{"formula": "tetragonal V3B2(100)/orthorhombic SrH2(100) junction", "xc": "r2SCAN+rVV10", "remark": "this method failed a lab check: work of separation", "W_sep [J/m2]": 2.10}
{"formula": "tetragonal CsAuCl3(001)/α-B6O(01-12) junction", "xc": "r2SCAN+rVV10", "W_sep [J/m2]": 0.45, "minimum atom–atom distance between film and substrate [Å]": 1.89, "interfacial dipole energy [eV]": -0.84}
{"formula": "hexagonal Sc5Ge3(0001)/rhombohedral Bi2Se3(0001) junction", "xc": "r2SCAN+rVV10", "remark": "this method failed a lab check: work of separation", "W_sep [J/m2]": 2.39}
{"formula": "orthorhombic BeSiN2(010)/cubic Ge(111) junction", "xc": "r2SCAN+rVV10", "W_sep [J/m2]": 1.31, "minimum atom–atom distance between film and substrate [Å]": 1.96, "interfacial dipole energy [eV]": 0.257}
{"formula": "rhombohedral RbTbSe2(10-14)/rhombohedral Al2O3(0001) junction", "xc": "r2SCAN+rVV10", "W_sep [J/m2]": 1.16, "minimum atom–atom distance between film and substrate [Å]": 2.40, "interfacial dipole energy [eV]": -0.221}
{"formula": "F-43m TmNiSb(110) on P63/mmc BN(0001)", "xc": "r2SCAN+rVV10", "W_sep [J/m2]": 0.40, "minimum atom–atom distance between film and substrate [Å]": 2.99, "interfacial dipole energy [eV]": 0.89}
{"formula": "hexagonal SrIn2P2(10-10)/rhombohedral RbYS2(10-14) junction", "xc": "r2SCAN+rVV10", "W_sep [J/m2]": 0.458, "minimum atom–atom distance between film and substrate [Å]": 2.64, "interfacial dipole energy [eV]": 1.17}
{"formula": "C40 NbGe2(0001)/hexagonal MoC(11-20) junction", "xc": "r2SCAN+rVV10", "W_sep [J/m2]": 3.64, "minimum atom–atom distance between film and substrate [Å]": 2.28, "work function of NbGe2 minus that of MoC [eV]": 0.16}
{"formula": "P6/mmm AlB2(10-12) on Fdd2 Sr3As4(010)", "xc": "r2SCAN+rVV10", "remark": "this method failed a lab check: work of separation", "W_sep [J/m2]": 1.11}
{"formula": "R-3 ZnSnF6(01-12) on R-3m RbSmS2(10-14)", "xc": "r2SCAN+rVV10", "W_sep [J/m2]": 0.30, "minimum atom–atom distance between film and substrate [Å]": 2.46, "interfacial dipole energy [eV]": 0.82}